Simulation summary

r2SCAN predicts that CsClO4 (No. 130) has a unit cell volume of 440.4 Å³ and a number of atoms in the cell of 24.
r2SCAN predicts that Sr2ZnUO6 (P21/c) has a unit cell volume (20 atoms) of 277.0 Å³.
PET-OMat-S (machine-learned potential) gives Pd2Ag2Zn (No. 139) a unit cell volume (Z = 2) of 159.4 Å³.
r2SCAN predicts that Zr4FeAg (No. 124) has a unit cell volume of 241.5 Å³ and a number of formula units Z of 2.
r2SCAN predicts that LaFeCoSi2 (I-4m2) has a unit cell volume of 164.0 Å³ and a number of formula units Z of 2.
r2SCAN gives Sc3RhC4 (No. 12) a unit cell volume (32 atoms) of 370.9 Å³.
r2SCAN predicts that Mg3Co2O6 (No. 12) has a unit cell volume of 200.6 Å³ and a number of formula units Z of 2.
BEEF-vdW predicts that InAlS3 (No. 12) has a unit cell volume of 505.3 Å³, a number of formula units Z of 4 and a volume per atom of 25.27 Å³.
PBE gives Hf3WC4 (No. 166) a unit cell volume (hexagonal axes, Z = 3) of 286.3 Å³.
r2SCAN predicts that AlIr2O6 (No. 136) has a unit cell volume (Z = 2) of 180.5 Å³ and a volume per atom of 10.03 Å³.
r2SCAN+U gives Sr4MnRuO8 (No. 65) a unit cell volume of 384.4 Å³ and a number of formula units Z of 2.
r2SCAN gives Pd3Sn2Ge (No. 62) a unit cell volume (24 atoms) of 441.1 Å³.
r2SCAN predicts that MgMn2Ni4Al (P4/mmm) has a unit cell volume of 99.84 Å³ and a number of atoms in the cell of 8.
r2SCAN gives K2CaSiO4 (No. 121) a unit cell volume of 260.2 Å³ and a number of formula units Z of 2.
r2SCAN+U predicts that SrBiFeTiO6 (No. 4) has a unit cell volume (20 atoms) of 244.6 Å³.
PBE gives Mn6Pt5Cu (No. 47) a unit cell volume of 177.9 Å³ and a number of formula units Z of 1.
MACE-MPA-0 (machine-learned potential) gives ordered Mg0.75Zn0.25O (No. 44) a unit cell volume of 182.1 Å³ and a number of atoms in the cell of 16.
r2SCAN predicts that Rb2TeI4Cl2 (No. 139) has a unit cell volume (Z = 2) of 729.7 Å³ and a volume per atom of 40.54 Å³.
PBEsol gives TiNb2 (No. 63) a unit cell volume (12 atoms) of 205.2 Å³ and a volume per atom of 17.10 Å³.
MACE-MPA-0 (machine-learned potential) predicts that Ge13Si3 (No. 8) has a unit cell volume of 732.1 Å³ and a number of formula units Z of 2.
r2SCAN gives HfFeSi3 (Pnma) a unit cell volume (Z = 4) of 280.4 Å³.
PET-OMAD-S (machine-learned potential) predicts that Zr3Si3N8 (R3) has a unit cell volume (hexagonal axes) of 487.7 Å³ and a number of atoms in the cell of 42.
r2SCAN gives Mg8PtGa2 (C2/m) a unit cell volume (22 atoms) of 430.8 Å³.
r2SCAN predicts that ErMg3Ni8 (No. 160) has a unit cell volume (hexagonal axes) of 477.7 Å³ and a number of formula units Z of 3.
HSE12 predicts that WTi2C3 (No. 8) has a unit cell volume (Z = 2) of 125.8 Å³.
r2SCAN gives Cs2Rb2I3Br (Cm) a unit cell volume of 833.6 Å³ and a number of atoms in the cell of 16.
PET-MAD-S 1.6 (machine-learned potential) gives Mg5Ag6Al (No. 71) a unit cell volume of 422.3 Å³ and a number of formula units Z of 2.
PBEsol gives CoPd5Cu6Sn4 (No. 69) a unit cell volume (64 atoms) of 927.4 Å³.
HSE06 predicts that α-AgGaO2 has a unit cell volume (hexagonal axes) of 145.0 Å³ and a number of formula units Z of 3.
PBE gives CrCoAs (No. 189) (remark: not the ground state) a unit cell volume (Z = 3) of 116.7 Å³.
PET-MAD-S 1.6 (machine-learned potential) predicts that HfW2VC4 (No. 123) has a unit cell volume of 83.60 Å³, a number of atoms in the cell of 8 and a volume per atom of 10.45 Å³.
PBE predicts that K2TaNbS6 (No. 225) has a unit cell volume (40 atoms) of 922.9 Å³.